DFT results

With r2SCAN with HSE06 band edges, we obtain for S_F in lanthanum fluoride selenide (LaSeF) in P6₃/mmc (under the most favorable growth conditions for the defect) a defect formation energy ΔHD,q (q = +3, EF = EV) of 0.10 eV, a defect formation energy ΔHD,q (q = +2, EF = EV) of 0.26 eV, a defect formation energy ΔHD,q (q = +1, EF = EV) of 0.60 eV and a defect formation energy ΔHD,q (q = -1, EF = EV) of 3.22 eV.